{"formula": "CsOsRhP2", "sg": "I-4m2, tetragonal", "xc": "r2SCAN meta-GGA", "unit cell volume (Z = 2) [Å³]": 227.3, "volume per atom [Å³]": 22.73}
{"formula": "CaNi2(VO)2(PO4)4", "sg": "Pmc21, orthorhombic", "xc": "r²SCAN+U", "unit cell volume [Å³]": 671.8, "number of formula units Z": 2}
{"formula": "Ba3GaO4F", "sg": "I4/mcm, tetragonal", "xc": "r2SCAN meta-GGA", "unit cell volume (Z = 4) [Å³]": 613.3}
{"formula": "W3MoGeSi7", "sg": "Cm, monoclinic", "xc": "PET-OMat-S (machine-learned potential)", "cell volume [Å³]": 332.7, "number of formula units Z": 2}
{"formula": "GeSiN2O", "sg": "Cm, monoclinic", "xc": "DFT-LDA", "cell volume V (Z = 4) [Å³]": 252.2}
{"formula": "Al2InB2As5", "sg": "Cm, monoclinic", "xc": "HSE06 hybrid DFT", "conventional cell volume [Å³]": 393.7, "number of formula units Z": 2}
{"formula": "Ca2LaNbO6", "sg": "I4/m, tetragonal", "xc": "HSE06 hybrid DFT", "cell volume [Å³]": 288.4, "number of formula units Z": 2, "volume per atom [Å³]": 14.42}
{"formula": "Ca4ZnO5", "sg": "I4, tetragonal", "xc": "r²SCANh", "conventional cell volume [Å³]": 259.4, "number of formula units Z": 2}